Crystal; Symmetry; System; Functional; Ir Mössbauer shift δ (w.r.t. Ir metal) [mm/s]
RhIrZn4Si2; P-6m2; 193Ir Mössbauer spectrum; DFT (r2SCAN); 0.57